DFT results

## CaBi2Se4 [R-3m], hole carriers
HSE06+SOC results
maximum power factor divided by relaxation time at 300 K: 2.6 ×10¹⁰ W/(m K² s)

## Ba2LaBiO6 [C2/m], electrons
HSE06+SOC results
maximum S²σ/τ at 300 K for abs(S) ≥ 100 μV/K: 3.0 ×10¹⁰ W/(m K² s)
maximum S²σ/τ at 600 K for abs(S) ≥ 100 μV/K: 19 ×10¹⁰ W/(m K² s)

## KAgSe [P4/nmm], holes
HSE06+SOC results
maximum power factor divided by relaxation time at 300 K: 8.7 ×10¹⁰ W/(m K² s)
maximum power factor divided by relaxation time at 600 K: 25 ×10¹⁰ W/(m K² s)
maximum power factor divided by relaxation time at 900 K: 41 ×10¹⁰ W/(m K² s)

## stannite CuZn2GaSe4 [I-42m], holes
HSE06+SOC results
maximum S²σ/τ at 300 K for abs(S) ≥ 100 μV/K: 7.4 ×10¹⁰ W/(m K² s)

## La2Ti2O5S2 [I4/mmm], electron carriers
HSE06+SOC results
maximum power factor divided by relaxation time at 300 K: 9.4 ×10¹⁰ W/(m K² s)
maximum power factor divided by relaxation time at 600 K: 19 ×10¹⁰ W/(m K² s)
maximum power factor divided by relaxation time at 900 K: 27 ×10¹⁰ W/(m K² s)

## In2O(AsO4) [P-1], electron carriers
HSE06+SOC results
maximum power factor divided by relaxation time at 300 K: 6.1 ×10¹⁰ W/(m K² s)
maximum power factor divided by relaxation time at 600 K: 15 ×10¹⁰ W/(m K² s)
maximum power factor divided by relaxation time at 900 K: 25 ×10¹⁰ W/(m K² s)

## InPSe3S [P1], hole carriers
r2SCAN+SOC results
maximum power factor divided by relaxation time at 300 K: 14 ×10¹⁰ W/(m K² s)
maximum power factor divided by relaxation time at 600 K: 29 ×10¹⁰ W/(m K² s)
maximum power factor divided by relaxation time at 900 K: 37 ×10¹⁰ W/(m K² s)

## In3AsSe3 [Pmn2_1], electron carriers
r2SCAN+SOC results
remark: The undoped crystal's own electrons and holes change the coefficient by 10 μV/K or more up to 10¹⁸ per cm³ at 900 K, and the second set's often at heavier doping and lower temperature too. Those values hang on the gap, and on giving electrons and holes the same relaxation time. r2SCAN usually makes a gap too narrow. HSE06 gives these bands a gap of 1.01 eV
maximum power factor divided by relaxation time at 300 K: 1.3 ×10¹⁰ W/(m K² s)
maximum power factor divided by relaxation time at 600 K: 3.5 ×10¹⁰ W/(m K² s)
maximum power factor divided by relaxation time at 900 K: 6.2 ×10¹⁰ W/(m K² s)

## AlVO4 [P-1], holes
HSE06+SOC results
remark: The holes are so heavy that they may hop rather than move in bands, which the calculation assumes
maximum power factor divided by relaxation time at 300 K: 5.7 ×10¹⁰ W/(m K² s)

## InTa3O9 [P2_1/m], hole carriers
r2SCAN+SOC results
maximum power factor divided by relaxation time at 300 K: 23 ×10¹⁰ W/(m K² s)
maximum power factor divided by relaxation time at 600 K: 28 ×10¹⁰ W/(m K² s)
maximum power factor divided by relaxation time at 900 K: 28 ×10¹⁰ W/(m K² s)

## VRuAs [F-43m], electron carriers
r2SCAN+SOC results
remark: The undoped crystal's own electrons and holes change the coefficient by 10 μV/K or more up to 10¹⁹ per cm³ at 600 K and up to 10²⁰ at 900 K, and the second set's often at heavier doping and lower temperature too. Those values hang on the gap, and on giving electrons and holes the same relaxation time. r2SCAN usually makes a gap too narrow. HSE06 gives these bands a gap of 1.08 eV
maximum power factor divided by relaxation time at 300 K: 23 ×10¹⁰ W/(m K² s)
maximum power factor divided by relaxation time at 600 K: 77 ×10¹⁰ W/(m K² s)
maximum power factor divided by relaxation time at 900 K: 130 ×10¹⁰ W/(m K² s)

## SbS2 [C2/m], holes
r2SCAN+SOC results
maximum S²σ/τ at 300 K for abs(S) ≥ 100 μV/K: 11 ×10¹⁰ W/(m K² s)

## Ba3Ge2B6O16 [P-1], hole carriers
HSE06+SOC results
remark: The holes are so heavy that they may hop rather than move in bands, which the calculation assumes
maximum power factor divided by relaxation time at 300 K: 5.9 ×10¹⁰ W/(m K² s)
maximum power factor divided by relaxation time at 600 K: 5.9 ×10¹⁰ W/(m K² s)
maximum power factor divided by relaxation time at 900 K: 5.3 ×10¹⁰ W/(m K² s)

## zinc aluminum sulfide [Fd-3m], hole carriers
HSE06+SOC results
maximum power factor divided by relaxation time at 300 K: 45 ×10¹⁰ W/(m K² s)
maximum power factor divided by relaxation time at 600 K: 79 ×10¹⁰ W/(m K² s)
maximum power factor divided by relaxation time at 900 K: 100 ×10¹⁰ W/(m K² s)

## C14H12CdN8S2 [P-1], electrons
r2SCAN+SOC results
remark: The electrons are so heavy that they may hop rather than move in bands, which the calculation assumes
maximum power factor divided by relaxation time at 300 K: 5.5 ×10¹⁰ W/(m K² s)
maximum power factor divided by relaxation time at 600 K: 6.1 ×10¹⁰ W/(m K² s)
maximum power factor divided by relaxation time at 900 K: 5.2 ×10¹⁰ W/(m K² s)

## GeSeS [Pmm2], electron carriers
HSE06+SOC results
maximum power factor divided by relaxation time at 300 K: 6.7 ×10¹⁰ W/(m K² s)
maximum power factor divided by relaxation time at 600 K: 24 ×10¹⁰ W/(m K² s)
maximum power factor divided by relaxation time at 900 K: 49 ×10¹⁰ W/(m K² s)

## KTbGeS4 [P2_1], electron carriers
HSE06 results
maximum power factor divided by relaxation time at 300 K: 8.7 ×10¹⁰ W/(m K² s)
maximum power factor divided by relaxation time at 600 K: 17 ×10¹⁰ W/(m K² s)
maximum power factor divided by relaxation time at 900 K: 23 ×10¹⁰ W/(m K² s)

## zinc-blende gallium(III) antimonide, hole carriers
r2SCAN+SOC results
remark: The undoped crystal's own electrons and holes change the coefficient by 10 μV/K or more up to 10¹⁸ per cm³ at 600 K and up to 10¹⁹ at 900 K, and the second set's often at heavier doping and lower temperature too. Those values, of which some even have their sign reversed, hang on the gap, and on giving electrons and holes the same relaxation time. r2SCAN usually makes a gap too narrow. HSE06 gives these bands a gap of 0.66 eV
maximum S²σ/τ at 300 K for abs(S) ≥ 100 μV/K: 4.0 ×10¹⁰ W/(m K² s)
maximum S²σ/τ at 600 K for abs(S) ≥ 100 μV/K: 13 ×10¹⁰ W/(m K² s)
maximum S²σ/τ at 900 K for abs(S) ≥ 100 μV/K: 31 ×10¹⁰ W/(m K² s)

## YWN3 [R3c], hole carriers
r2SCAN+SOC results
maximum power factor divided by relaxation time at 300 K: 29 ×10¹⁰ W/(m K² s)
maximum power factor divided by relaxation time at 600 K: 66 ×10¹⁰ W/(m K² s)
maximum power factor divided by relaxation time at 900 K: 79 ×10¹⁰ W/(m K² s)

## Ag2SiS3 [Cc], holes
r2SCAN+SOC results
maximum power factor divided by relaxation time at 300 K: 20 ×10¹⁰ W/(m K² s)
maximum power factor divided by relaxation time at 600 K: 26 ×10¹⁰ W/(m K² s)
maximum power factor divided by relaxation time at 900 K: 28 ×10¹⁰ W/(m K² s)

## SrZnOTe [P6_3mc], hole carriers
HSE06+SOC results
maximum power factor divided by relaxation time at 300 K: 6.1 ×10¹⁰ W/(m K² s)
maximum power factor divided by relaxation time at 600 K: 13 ×10¹⁰ W/(m K² s)
maximum power factor divided by relaxation time at 900 K: 19 ×10¹⁰ W/(m K² s)

## YAg2SbS4 [P2/m], electron carriers
HSE06+SOC results
maximum power factor divided by relaxation time at 300 K: 13 ×10¹⁰ W/(m K² s)
maximum power factor divided by relaxation time at 600 K: 40 ×10¹⁰ W/(m K² s)
maximum power factor divided by relaxation time at 900 K: 71 ×10¹⁰ W/(m K² s)

## Cu2InAlS4 [I-42m], electron carriers
r2SCAN+SOC results
remark: The undoped crystal's own electrons and holes change the coefficient by 10 μV/K or more up to 10¹⁸ per cm³ at 900 K, and the second set's often at heavier doping and lower temperature too. Those values hang on the gap, and on giving electrons and holes the same relaxation time. r2SCAN usually makes a gap too narrow. HSE06 gives these bands a gap of 1.75 eV
maximum power factor divided by relaxation time at 300 K: 1.8 ×10¹⁰ W/(m K² s)
maximum power factor divided by relaxation time at 600 K: 6.4 ×10¹⁰ W/(m K² s)
maximum power factor divided by relaxation time at 900 K: 16 ×10¹⁰ W/(m K² s)

## copper(I) dicyanamide [Cmcm], hole carriers
r2SCAN+SOC results
maximum power factor divided by relaxation time at 300 K: 43 ×10¹⁰ W/(m K² s)
maximum power factor divided by relaxation time at 600 K: 69 ×10¹⁰ W/(m K² s)
maximum power factor divided by relaxation time at 900 K: 76 ×10¹⁰ W/(m K² s)